Calculated properties

r²SCAN run on Hf2Fe2CoIrAl2 [P-4m2], 57Fe Mössbauer spectrum finished: mean IS (rel. to alpha-iron) = 0.23 mm/s
r²SCAN run on Fe2Se3S [Pm], 57Fe Mössbauer spectrum finished: mean IS (rel. to alpha-iron) = 0.35 mm/s